* Sr6CaHf(BO3)6 (R-3), F on O's site, site 18f at 0.01 0.26 0.19, in the growth that favours it most: r²SCAN with HSE06 band edges (remark: further charges may be stable) defect formation energy at the valence band maximum (q = +1) -2.59 eV, defect formation energy at the valence band maximum (q = 0) 2.65 eV, defect formation energy at the valence band maximum (q = -1) 7.25 eV
* NaInGe2O6 (C2/c), at 600 K: DFT (r2SCAN) frequency at 50% cumulative lattice thermal conductivity for 100 nm grains 62 cm^-1, frequency at 90% cumulative lattice thermal conductivity for 100 nm grains 263 cm^-1
* V4AlSn (P4/mmm): DFT (r2SCAN) average atomic basin volume of vanadium from Bader analysis 13.8 Å^3, average atomic basin volume of aluminum from Bader analysis 15.0 Å^3, average atomic basin volume of tin from Bader analysis 21.9 Å^3
* Cd₅SeS₄ (R3m): hybrid DFT (HSE06) calculated E_gap 1.68 eV
* Al8As3Sb5 (R3m), at 2 GPa: DFT (r2SCAN) V/N 26.2 Å^3/atom
* MnSe2O5 (Pbcn): r²SCAN+U shifted to the HSE06 gap n(0) 1.94, ion-clamped dielectric constant 3.75, refractive index n (λ = 589 nm) 1.99, long-wavelength refractive-index anisotropy 0.103, birefringence Δn at 589 nm 0.108, Abbe number 25
* mercury zinc telluride HgZnTe₂ (Cm), electron carriers: r²SCAN + spin-orbit coupling (remark: The undoped crystal's own electrons and holes change the coefficient by 10 μV/K or more up to 10¹⁸ per cm³ at 900 K, and the second set's often at heavier doping and lower temperature too. Those values hang on the gap, and on giving electrons and holes the same relaxation time. r2SCAN usually makes a gap too narrow. HSE06 gives these bands a gap of 0.72 eV) 300 K Seebeck coefficient when doped to 1e+18 carriers per cubic centimeter -121 μV K⁻¹, 300 K Seebeck coefficient when doped to 1e+19 carriers per cubic centimeter -42 μV K⁻¹
* Tl2ErBr5 (C2/c): r²SCAN+rVV10 (remark: 4f levels left out) distance to the convex hull 9 meV/atom, mass per unit volume 6.13 g/cm³, formation energy per atom including spin-orbit coupling -1.498 eV/atom
* strontium iron bismuth oxide SrFeBi₂O₆ (R3), uniaxial strain ∥ [0001]: +3%, transverse dimensions constant: B1WC maximum atom-resolved spin moment 4.086 μ_B
* magnesium palladium platinum oxide MgPdPt₂O₆ (Cmmm): r²SCAN + spin-orbit coupling (remark: The undoped crystal's own electrons and holes change the coefficient by 10 μV/K or more up to 10¹⁹ per cm³ at 900 K, and the second set's often at heavier doping and lower temperature too. Those values hang on the gap, and on giving electrons and holes the same relaxation time. r2SCAN usually makes a gap too narrow. HSE06 gives these bands a gap of 2.18 eV) intrinsic S at 600 K 355 μV K⁻¹, intrinsic S at 900 K 238 μV K⁻¹
* NiPt₃Al₂ intermetallic (Cmmm): DFT (r2SCAN) density of states at the Fermi energy 0.38 per eV per atom
* zinc-blende GaAs (F-43m), N on As's site next to Sn on Ga's site: hybrid DFT (HSE06) complex binding energy for Fermi energy at the valence band edge (> 0 is attractive) -0.04 eV, complex binding energy for Fermi energy at mid-gap (> 0 is attractive) -0.04 eV, complex binding energy for Fermi energy at the conduction band edge (> 0 is attractive) 0.50 eV, complex binding energy for neutral pair from neutral constituents (> 0 is attractive) 0.28 eV
* IrAsTe4 (P2/m): r²SCAN+rVV10 CIELAB lightness L* 82, redness (a*) -1, yellowness (b*) -3, metric chroma C*ab 3
* CaB₂O(OH)₆·2H₂O(011) (P1̄), terminated by H over H, from the bulk band edges: hybrid DFT (HSE06) surface EA 0.06 eV
* radium zinc plutonium oxide Ra₂ZnPuO₆ (Immm): r²SCAN+U distance to the convex hull 0.0 meV/atom, mass per unit volume 9.31 g/cm³
* CdHe₂HfF₆ (Fm3̄m), same cell size and shape as CdHe₂TiF₆: DFT (r2SCAN) lowest ω_opt(Γ) (< 0 if imaginary) -104.5 cm^-1, mean high-frequency relative permittivity 2.090, n∞ (orientational average) 1.446, birefringence n∥ − n⊥ relative to the optic axis 0.000